{"formula": "NaCl", "case": "Schottky pair", "xc": "RPA+ on HSE06's orbitals", "formation energy E_f with isolated, fully charged constituents [eV]": 2.31}
{"formula": "amorphous Si2N2O", "case": "interstitial F, mean over sites, Fermi level at the valence band's top, against F2 molecules", "xc": "HSE06 hybrid DFT", "remark": "this method failed its lab check in oxides; a learned potential made the glass", "formation energy in charge state -1 [eV]": -1.12}
{"formula": "a-O₀.₇₁₄₃Nb₀.₂₈₅₇", "case": "scandium-for-niobium substitution, averaged over sites, EF = E_VBM, μ_Sc from hcp Sc and μ_Nb from bcc Nb", "xc": "r2SCAN meta-GGA", "remark": "the same calculation in HSE06 failed its lab check; a learned potential made the glass", "formation energy in charge state 0 [eV]": 1.43, "formation energy in charge state -1 [eV]": 2.90, "formation energy in charge state -2 [eV]": 3.38}
{"formula": "a-N-Si (42.9 at.% Si, balance N)", "case": "silicon on the nitrogen site, average over sites, Fermi level at the valence band maximum, with elemental Si and the N₂ molecule as reference states", "xc": "r2SCAN meta-GGA", "remark": "the same calculation in HSE06 failed its lab check in oxides; a learned potential made the glass; a lower structure may be missing", "formation energy in charge state +2 [eV]": 4.29, "formation energy in charge state +1 [eV]": 4.30, "formation energy in charge state 0 [eV]": 5.97, "formation energy in charge state -1 [eV]": 7.44}
{"formula": "a-O₀.₇₁₄₃Ta₀.₂₈₅₇", "case": "platinum-for-tantalum substitution, Δμ_Pt = 0 (fcc), Δμ_Ta = 0 (bcc), EF − E_VBM = 0, site average", "xc": "r2SCAN meta-GGA", "remark": "the same calculation in HSE06 failed its lab check; a learned potential made the glass", "formation energy in charge state 0 [eV]": 10.72, "formation energy in charge state -1 [eV]": 11.67, "formation energy in charge state -2 [eV]": 13.97, "formation energy in charge state -3 [eV]": 16.09, "formation energy in charge state -4 [eV]": 19.52}
{"formula": "a-O₀.₆₂₅Al₀.₂₅Si₀.₁₂₅", "case": "fluorine at an interstitial site, site average at EF = Ev, μ from the F₂ molecule", "xc": "HSE06 hybrid DFT", "remark": "this method failed its lab check; a learned potential made the glass; HSE06 spreads holes too much in silica", "formation energy in charge state -1 [eV]": 0.13}
{"formula": "amorphous La2O3", "case": "Ce on La's site, mean over sites, Fermi level at the valence band's top, against fcc Ce and double hcp La", "xc": "r2SCAN meta-GGA", "remark": "the same calculation in HSE06 failed its lab check; a learned potential made the glass; a lower structure may be missing", "formation energy in charge state -1 [eV]": 3.38}
{"formula": "amorphous InGaZnO4", "case": "B on Ga's site, mean over sites, Fermi level at the valence band's top, against α-rhombohedral B and α-Ga", "xc": "r2SCAN meta-GGA", "remark": "the same calculation in HSE06 failed its lab check; a learned potential made the glass", "formation energy in charge state +1 [eV]": -0.99, "formation energy in charge state 0 [eV]": -1.06}